| Compound | Space group | Functional | Remark | Result |
|---|---|---|---|---|
| monoclinic KCoMn2O6 | C2/m | r²SCAN+U | - | largest atomic moment 2.58 μB; magnetisation 0.00 T; lead of parallel spins over the best other order -9 meV per magnetic atom |
| monoclinic Bi2CuCoO6 | Cm | r²SCAN+U+rVV10 | - | largest atomic moment 2.72 μB; magnetisation 0.19 T |
| hexagonal NaTiO2 | P63/mmc | r2SCAN | the magnetic order is undecided | largest atomic moment 0.67 μB; magnetisation 0.00 T; size of the spin polarisation at Fermi level 0.00 %; lead of parallel spins over the best other order -2 meV per magnetic atom |
| Tl3FeCl5 | I4/mcm | r2SCAN | - | largest atomic moment 3.38 μB; magnetisation 0.00 T; lead of parallel spins over the best other order -1 meV per magnetic atom |
| trigonal NaSc5Ti2VN9 | P3m1 | r2SCAN | - | largest atomic moment 1.20 μB; magnetisation 0.00 T; size of the spin polarisation at Fermi level 0.00 %; lead of parallel spins over the best other order -107 meV per magnetic atom |
| triclinic ScTi3O8 | P-1 | r²SCAN+U | the magnetic order is undecided | largest atomic moment 0.67 μB; magnetisation 0.08 T; lead of parallel spins over the best other order 1 meV per magnetic atom |
| triclinic NaAgCu2O4 | P-1 | r²SCAN+U | - | largest atomic moment 0.64 μB; magnetisation 0.00 T; lead of parallel spins over the best other order -24 meV per magnetic atom |
| orthorhombic YAl | Cmcm | r2SCAN | - | largest atomic moment 0.11 μB; magnetisation 0.07 T; size of the spin polarisation at Fermi level 29 %; lead of parallel spins over the best other order 12 meV per magnetic atom |